DFT results

## MoReS2Se2 (R3m)
optB88-vdW results
volume of the unit cell (hexagonal axes): 351.0 Å³
number of formula units Z: 3
volume per atom: 19.50 Å³

## zinc-blende MgS
SCAN results
volume of the unit cell (8 atoms): 179.6 Å³
volume per atom: 22.45 Å³

## Cu2InSScSe3 (P1, triclinic)
r2SCAN results
volume of the unit cell (8 atoms): 187.7 Å³

## MgMoN2 (P63/mmc, hexagonal)
HSE06 results
volume of the unit cell: 76.00 Å³
number of formula units Z: 2

## CdMnTe2 (P3m1)
PET-OMat-S (machine-learned potential) results
remark: not the ground state
volume of the unit cell: 136.4 Å³
number of formula units Z: 1
volume per atom: 34.11 Å³

## Bi2La5Te4Y (C2, monoclinic)
PET-OMAD-S (machine-learned potential) results
volume of the unit cell: 784.4 Å³
number of formula units Z: 2

## GePd3 (I4/mcm, tetragonal)
r2SCAN+SOC results
volume of the unit cell (Z = 4): 238.1 Å³
volume per atom: 14.88 Å³

## Al8Co2Mn (Cmmm, orthorhombic)
r2SCAN results
volume of the unit cell (22 atoms): 358.8 Å³
volume per atom: 16.31 Å³

## B2GeMgO6 (R-3, rhombohedral)
HSE06 results
volume of the unit cell (hexagonal axes): 261.0 Å³
number of formula units Z: 3

## NaCl-type CHf
r2SCAN results
volume of the unit cell (Z = 4): 99.93 Å³
volume per atom: 12.49 Å³

## rutile F2Zn (P42/mnm, tetragonal)
PBE+U results
volume of the unit cell (6 atoms): 69.66 Å³

## In2Al4As3P3 (P3m1)
GFN1-xTB (tight binding) results
volume of the unit cell: 274.9 Å³
number of atoms in the cell: 12

## Fe7W6 μ phase
PBE results
volume of the unit cell (hexagonal axes): 508.2 Å³
number of formula units Z: 3
volume per atom: 13.03 Å³

## GaMn3N (Pm-3m, cubic)
PBE results
volume of the unit cell (Z = 1): 54.21 Å³

## MoP (Fm-3m, cubic)
PBEsol results
volume of the unit cell: 118.0 Å³
number of formula units Z: 4
volume per atom: 14.75 Å³

## Ba2N4TiZr (P4mm, tetragonal)
PBEsol results
volume of the unit cell: 133.9 Å³
number of atoms in the cell: 8
volume per atom: 16.74 Å³

## HfO4Zr (P4/mmm, tetragonal)
MACE-MPA-0 (machine-learned potential) results
volume of the unit cell (6 atoms): 66.97 Å³

## AsB4Sb3 (R3m, rhombohedral)
LDA results
volume of the unit cell (hexagonal axes, 24 atoms): 394.1 Å³

## CrF5Fr2 (P4/mmm, tetragonal)
r2SCAN+U results
volume of the unit cell: 183.1 Å³
number of formula units Z: 1
volume per atom: 22.89 Å³

## Al4In3P7 (R3m, rhombohedral)
GFN1-xTB (tight binding) results
volume of the unit cell (hexagonal axes, 42 atoms): 986.8 Å³
volume per atom: 23.50 Å³

## YCuS2 (P212121)
r2SCAN+D3(BJ)-ATM results
volume of the unit cell (16 atoms): 316.0 Å³
volume per atom: 19.75 Å³

## AlB3N4 (Imm2, orthorhombic)
PBE+D3(BJ) results
volume of the unit cell: 158.1 Å³
number of atoms in the cell: 16

## AuCu I
WC results
volume of the unit cell: 28.94 Å³
number of formula units Z: 1
volume per atom: 14.47 Å³

## AlTh (Cmcm, orthorhombic)
r2SCAN results
volume of the unit cell (8 atoms): 215.1 Å³
volume per atom: 26.89 Å³